Formula & Symmetry & Theory & Result \\
\hline
MgAg2Cd & #225 & PET-OMat-S (machine-learned potential) & unit cell volume 303.4 Å³; number of atoms in the cell 16; volume per atom 18.96 Å³ \\
TbCoSn2 & #63 & r2SCAN & unit-cell volume (Z = 4) 350.2 Å³ \\
In2AlNAs2 & #156 & r²SCAN+SOC & conventional cell volume (Z = 1) 130.9 Å³; volume per atom 21.81 Å³ \\
In7GaAs4Bi4 & #6 & PET-OMat-S (machine-learned potential) & cell volume V (16 atoms) 543.0 Å³ \\
B2 CuBe & - & PBE & volume of the unit cell 19.56 Å³; number of atoms in the cell 2 \\
L12 TiZn3 & Pm-3m & LDA & unit cell volume (4 atoms) 55.39 Å³ \\
Ti2Si2PSe & #11 & r2SCAN & cell volume V (Z = 2) 185.5 Å³ \\
Hf2NbTaTiC5 & #44 & PBE & unit-cell volume 230.1 Å³; number of formula units Z 2; volume per atom 11.51 Å³ \\
AgSbO3 & Fd-3m & r²SCAN+D3 & unit-cell volume (Z = 16) 1078 Å³ \\
Na5AuBr3Cl & #8 & SOGGA & cell volume 500.6 Å³; number of formula units Z 2 \\
PaF5 & P4/n & r²SCAN+rVV10 & cell volume V 146.6 Å³; number of formula units Z 2; volume per atom 12.22 Å³ \\
Ru3Rh13 & #38 & r2SCAN & unit cell volume (32 atoms) 437.4 Å³; volume per atom 13.67 Å³ \\
Ba2In3Sn & #8 & HSE06 & cell volume 397.1 Å³; number of formula units Z 2 \\
TlGaSeTe & #132 & PBEsol & volume of the unit cell (16 atoms) 439.7 Å³; volume per atom 27.48 Å³ \\
SrAl2S4 & I422 & r2SCAN & unit-cell volume 330.7 Å³; number of formula units Z 2; volume per atom 23.62 Å³ \\
Fe3InN & #221 & r2SCAN & volume of the unit cell 60.60 Å³; number of formula units Z 1 \\